First-principles data

Q: What does HSE06 hybrid DFT give for Co at the Au position in A15 Ta3Au (1 in 8)?
A: The substitution energy E_sub is 0.60 eV.

Task: estimate the r2SCAN+rVV10 result for Ge5Te4Se [C2/m].
Answer: C11 102 GPa, C12 44.1 GPa, C13 24.2 GPa, C22 118 GPa, C23 9.8 GPa and C33 137 GPa

Task: estimate the r2SCAN+U result for Ni2PdF6 [P-31m].
Answer: mean net atomic charge of Ni from Bader analysis 1.49 e, mean net atomic charge of Pd from Bader analysis 1.37 e and mean net atomic charge of F from Bader analysis -0.73 e

Task: estimate the r2SCAN with HSE06 band edges result for Mg at the Ga position in SrGa2Ge2O8 [P21/c] (site 4e at 0.43 0.08 0.73).
Answer: (-/0) acceptor level above the valence band 2.02 eV and (-/0) acceptor level below the conduction band 3.13 eV

Q: What does HSE03+SOC give for BaRhAu2 [R-3m]?
A: The density of states N(E) averaged over approximately EF ± 0.2 eV is 0.504 states/eV per atom and the average vF is 5.535 10⁵ m/s.

Q: What does r2SCAN meta-GGA give for Rh3IrIn4 [P4/mmm]?
A: The density of states at the Fermi energy including spin-orbit interaction is 0.29 per eV per atom.

Task: estimate the r2SCAN with HSE06 band edges result for C at the N position in Y5ScN6 [C2/m] (site 8j at 0.24 0.34 0.75).
Answer: (+/3+) transition level above the valence band 0.25 eV, (+/3+) transition level below the conduction band 0.82 eV, (0/+) donor level above the valence band 0.41 eV, (0/+) donor level below the conduction band 0.65 eV, (-/0) acceptor level above the valence band 0.77 eV and (-/0) acceptor level below the conduction band 0.29 eV

Task: estimate the r2SCAN meta-GGA result for Ca2Pt7GaP3 [I-4m2].
Answer: density of states at the Fermi energy including spin-orbit interaction 0.30 per eV per atom

Task: estimate the r2SCAN meta-GGA result for the Cu7MnFe10O24(110) surface [C2/m] (remark: may be polar).
Answer: surface formation energy 1.25 J/m2

Q: What does the study of a defect (r2SCAN+rVV10, against HSE06's band edges, with one trapped carrier's self-interaction removed) give for Mg at the Al position in Ba2BiAlS5 [Pnma]?
A: The ΔEf of the defect at midgap under optimal growth conditions for its formation is 0.21 eV.

Task: estimate the r2SCAN+rVV10 result for Rb3BAs2 [C2/c] (remark: without LO-TO splitting).
Answer: highest-frequency Γ mode without LO–TO splitting 997 cm^-1

Task: estimate the r2SCAN+rVV10 result for CuC3N2H4Cl3 [P-1].
Answer: hole effective mass at 14° from the a axis 5.9 m_e, hole effective mass at 16° from the normal to the ab plane 11 m_e and effective hole mass 16° away from the [110] direction 23 m_e